Q: What does r²SCAN give for LaCu2Zn (space group R3m, #160)?
A: The La 5d partial density of states at the Fermi level per eV per La atom is 1.80, the La 4f partial density of states at the Fermi level per eV per La atom is 0.15, the Cu 3d partial density of states at the Fermi level per eV per Cu atom is 0.11 and the Zn 3d partial density of states at the Fermi level per eV per Zn atom is 0.014.

Task: estimate the r²SCAN result for La3Ag2Ga (space group P4/mmm, #123).
Answer: La 5d partial density of states at the Fermi level per eV per La atom 1.09, La 4f partial density of states at the Fermi level per eV per La atom 0.11, Ag 4d partial density of states at the Fermi level per eV per Ag atom 0.074, Ga 4s partial density of states at the Fermi level per eV per Ga atom 0.039 and Ga 4p partial density of states at the Fermi level per eV per Ga atom 0.34

Task: estimate the r²SCAN result for Sc12Ni5In (space group Immm, #71).
Answer: Sc 3d partial density of states at the Fermi level per eV per Sc atom 0.92, Ni 3d partial density of states at the Fermi level per eV per Ni atom 0.40, In 5s partial density of states at the Fermi level per eV per In atom 0.011 and In 5p partial density of states at the Fermi level per eV per In atom 0.37

Q: What does r2SCAN+U give for Ca2FeO4 (space group Pbam, #55)?
A: The Ca 3d partial density of states at the Fermi level per eV per Ca atom is 0.001, the Fe 3d partial density of states at the Fermi level per eV per Fe atom is 0.032 and the O 2p partial density of states at the Fermi level per eV per O atom is 0.041.